Simulation summary

We ran r2SCAN+rVV10 on VSbP in I4/mmm and found that its magnetic moment is 0.0 μB per atom.
When W4O10(PO4) in P212121 is calculated with DFT (r2SCAN), the magnetic moment is 0.0 μB per atom.
When a (10-11)-oriented surface of Fe4Co3 intermetallic in R-3m (10.1 Å film) is calculated with BEEF-vdW, the magnetic moment is 2.3 μB per atom.
We ran hybrid DFT (HSE06) on tantalum niobium oxide (TaNb2O6) in P21/c and found that its magnetic moment is 0.0 μB per atom.
When Au2NiCo3Mn2N in Fmm2 (-2.25% biaxial strain in the (001) plane) is calculated with hybrid DFT (HSE06), the magnetic moment is 1.6 μB per atom.
We ran DFT (r2SCAN) on titanium technetium oxide (Ti2TcO6) in P2/m and found that its magnetic moment is 0.0 μB per atom.
When magnesium manganese beryllium arsenide (MgMn4Be10As10) in C2/m is calculated with MS2, the magnetic moment is 0.0 μB per atom.
When Cr2HfS4 in C2/m is calculated with DFT (r2SCAN), the magnetic moment is 1.0 μB per atom.